First-principles data

Sr2Rh4Sn3As in #115 | r²SCAN | Sr 4d projected DOS at the Fermi level (states/eV per Sr atom) 0.39 | Rh 4d projected DOS at the Fermi level (states/eV per Rh atom) 0.46 | Sn 5s projected DOS at the Fermi level (states/eV per Sn atom) 0.052 | Sn 5p projected DOS at the Fermi level (states/eV per Sn atom) 0.37 | As 4s projected DOS at the Fermi level (states/eV per As atom) 0.025 | As 4p projected DOS at the Fermi level (states/eV per As atom) 0.54
zincblende CdTe, strained +0.75% in shear between [110] and [001] | WC | computed band gap Eg 0.5 eV; vs experiment: unstrained CdTe (F-43m): band gap = 1.49 eV (300 K)
Ca2ZnWO6 in #12 | r²SCAN | shortest W–O bond length 1.91 angstrom | shortest Zn–O bond length 2.06 angstrom | shortest Ca–O bond length 2.30 angstrom
TaNiB2 in #62 | r²SCAN | B–B nearest-neighbor distance 1.80 angstrom | shortest Ni–B bond length 2.02 angstrom | shortest Ta–B bond length 2.39 angstrom
Ag2MgSiS4 in #31 | GGA-PBEsol | hole effective mass (harmonic mean over directions) 1.011 m_0
amorphous Zn0.79In0.21O1.105 | r2SCAN+rVV10 (remark: a learned potential made the glass) | ion-clamped dielectric constant 4.48 | static dielectric constant 14.2
RuAgCo in Pmm2 | LDA (remark: doubtful: it includes the strain energy of another functional's geometry) | E_form 0.5 eV per atom
YFe6Ga6 in #71 | r²SCAN | principal component of the electric field gradient at the yttrium site -3.67 ×10²¹ V/m² | electric field gradient asymmetry η at the yttrium nucleus 0.13